Compound & Space group & Functional & Result \\
\hline
Zr3In & Pm-3m & r²SCAN & Zr 4d partial density of states at the Fermi level per eV per Zr atom 0.78; In 5s partial density of states at the Fermi level per eV per In atom 0.013; In 5p partial density of states at the Fermi level per eV per In atom 0.19 \\
ordered Cu$_3$Ga$_{0.5}$Al$_{1.5}$ & P2$_1$/m, no. 11 & r²SCAN & Cu 3d partial density of states at the Fermi level per eV per Cu atom 0.076; Ga 4s partial density of states at the Fermi level per eV per Ga atom 0.066; Ga 4p partial density of states at the Fermi level per eV per Ga atom 0.31; Al 3p partial density of states at the Fermi level per eV per Al atom 0.26 \\
Ba1 In4 Ir1 Pd2 & R$\bar{3}$m, no. 166 & r²SCAN & Ba 5d partial density of states at the Fermi level per eV per Ba atom 0.45; Ir 5d partial density of states at the Fermi level per eV per Ir atom 0.58; Pd 4d partial density of states at the Fermi level per eV per Pd atom 0.22; In 5s partial density of states at the Fermi level per eV per In atom 0.071; In 5p partial density of states at the Fermi level per eV per In atom 0.33 \\
MnNb3Se6 & P6322 & r²SCAN & Mn 3d partial density of states at the Fermi level per eV per Mn atom 0.15; Nb 4d partial density of states at the Fermi level per eV per Nb atom 0.89; Se 4p partial density of states at the Fermi level per eV per Se atom 0.10 \\
Ni5 Sb1 & Cmme, no. 67 & r²SCAN & Ni 3d partial density of states at the Fermi level per eV per Ni atom 1.20; Sb 5s partial density of states at the Fermi level per eV per Sb atom 0.055; Sb 5p partial density of states at the Fermi level per eV per Sb atom 0.25 \\
Ba2Pt6GaSi & R-3m & r²SCAN & Ba 5d partial density of states at the Fermi level per eV per Ba atom 0.34; Pt 5d partial density of states at the Fermi level per eV per Pt atom 0.43; Ga 4s partial density of states at the Fermi level per eV per Ga atom 0.021; Ga 4p partial density of states at the Fermi level per eV per Ga atom 0.33; Si 3p partial density of states at the Fermi level per eV per Si atom 0.71 \\
MnPdCu2 & Pmmn & r²SCAN & Mn 3d partial density of states at the Fermi level per eV per Mn atom 0.34; Pd 4d partial density of states at the Fermi level per eV per Pd atom 0.19; Cu 3d partial density of states at the Fermi level per eV per Cu atom 0.10 \\
Bi (bismuth) & C2/m, no. 12 & r2SCAN+rVV10 & Bi 6s partial density of states at the Fermi level per eV per Bi atom 0.041; Bi 6p partial density of states at the Fermi level per eV per Bi atom 0.46 \\
Au1 N1 Sc4 Sn1 & Cmcm, no. 63 & r²SCAN & Sc 3d partial density of states at the Fermi level per eV per Sc atom 0.73; Au 5d partial density of states at the Fermi level per eV per Au atom 0.067; Sn 5s partial density of states at the Fermi level per eV per Sn atom 0.004; Sn 5p partial density of states at the Fermi level per eV per Sn atom 0.13; N 2p partial density of states at the Fermi level per eV per N atom 0.030 \\
ThIrGa & P-62m & r²SCAN & Th 6d partial density of states at the Fermi level per eV per Th atom 0.58; Th 5f partial density of states at the Fermi level per eV per Th atom 0.25; Ir 5d partial density of states at the Fermi level per eV per Ir atom 0.27; Ga 4s partial density of states at the Fermi level per eV per Ga atom 0.042; Ga 4p partial density of states at the Fermi level per eV per Ga atom 0.44 \\
Ni5Pt4Cu4 & I4/m & r²SCAN & Ni 3d partial density of states at the Fermi level per eV per Ni atom 1.49; Pt 5d partial density of states at the Fermi level per eV per Pt atom 0.53; Cu 3d partial density of states at the Fermi level per eV per Cu atom 0.18 \\
Ca5 Ga2 N4 & Cmce, no. 64 & r²SCAN & Ca 3d partial density of states at the Fermi level per eV per Ca atom 0.19; Ga 4s partial density of states at the Fermi level per eV per Ga atom 0.028; Ga 4p partial density of states at the Fermi level per eV per Ga atom 0.15; N 2p partial density of states at the Fermi level per eV per N atom 0.13 \\
Co5 P3 Yb1 & Pnma, no. 62 & r²SCAN & Yb 5d partial density of states at the Fermi level per eV per Yb atom 0.21; Yb 4f partial density of states at the Fermi level per eV per Yb atom 2.48; Co 3d partial density of states at the Fermi level per eV per Co atom 0.41; P 3p partial density of states at the Fermi level per eV per P atom 0.11 \\
Li1 O2 Ru1 & Pnnm, no. 58 & r²SCAN & Ru 4d partial density of states at the Fermi level per eV per Ru atom 1.08; O 2p partial density of states at the Fermi level per eV per O atom 0.21 \\
Ca1 Ga1 Sr1 & Pnma, no. 62 & r²SCAN & Sr 4d partial density of states at the Fermi level per eV per Sr atom 0.58; Ca 3d partial density of states at the Fermi level per eV per Ca atom 0.41; Ga 4s partial density of states at the Fermi level per eV per Ga atom 0.037; Ga 4p partial density of states at the Fermi level per eV per Ga atom 0.54 \\
Au2 Ba3 Pd7 & R$\bar{3}$m, no. 166 & r²SCAN & Ba 5d partial density of states at the Fermi level per eV per Ba atom 0.11; Pd 4d partial density of states at the Fermi level per eV per Pd atom 0.21; Au 5d partial density of states at the Fermi level per eV per Au atom 0.031 \\
Ga8 Mg1 Zn2 & C2/m, no. 12 & r²SCAN & Zn 3d partial density of states at the Fermi level per eV per Zn atom 0.010; Ga 4s partial density of states at the Fermi level per eV per Ga atom 0.11; Ga 4p partial density of states at the Fermi level per eV per Ga atom 0.30 \\
Mg8 Pd1 Si2 & C2/m, no. 12 & r²SCAN & Pd 4d partial density of states at the Fermi level per eV per Pd atom 0.087; Si 3p partial density of states at the Fermi level per eV per Si atom 0.19 \\
Ag1 Au3 Pd2 & P4/mmm, no. 123 & r²SCAN & Pd 4d partial density of states at the Fermi level per eV per Pd atom 0.58; Ag 4d partial density of states at the Fermi level per eV per Ag atom 0.034; Au 5d partial density of states at the Fermi level per eV per Au atom 0.12 \\
Au1 Ga1 V2 & P4/nmm, no. 129 & r²SCAN & V 3d partial density of states at the Fermi level per eV per V atom 1.32; Au 5d partial density of states at the Fermi level per eV per Au atom 0.081; Ga 4s partial density of states at the Fermi level per eV per Ga atom 0.031; Ga 4p partial density of states at the Fermi level per eV per Ga atom 0.11 \\
Dy1 In1 Ni1 & P$\bar{6}$2m, no. 189 & r²SCAN & Dy 5d partial density of states at the Fermi level per eV per Dy atom 1.05; Ni 3d partial density of states at the Fermi level per eV per Ni atom 0.58; In 5s partial density of states at the Fermi level per eV per In atom 0.030; In 5p partial density of states at the Fermi level per eV per In atom 0.83 \\
Ag1 In1 Mg5 & P4/mmm, no. 123 & r²SCAN & Ag 4d partial density of states at the Fermi level per eV per Ag atom 0.019; In 5s partial density of states at the Fermi level per eV per In atom 0.062; In 5p partial density of states at the Fermi level per eV per In atom 0.59 \\
Y3Co2Sn4 & C2/m & r²SCAN & Y 4d partial density of states at the Fermi level per eV per Y atom 0.52; Co 3d partial density of states at the Fermi level per eV per Co atom 0.79; Sn 5s partial density of states at the Fermi level per eV per Sn atom 0.016; Sn 5p partial density of states at the Fermi level per eV per Sn atom 0.19 \\
Sc5Cu & C2/m & r²SCAN & Sc 3d partial density of states at the Fermi level per eV per Sc atom 0.93; Cu 3d partial density of states at the Fermi level per eV per Cu atom 0.16 \\